DFT results

We ran r2SCAN+rVV10 on TlRuCl₆ (R3̄m) and found that its E_hull is 38 meV per atom, its cohesive energy of the solid is 2.98 eV/atom, its density is 4.24 g cm⁻³ and its SOC-corrected formation energy is -0.845 eV/atom.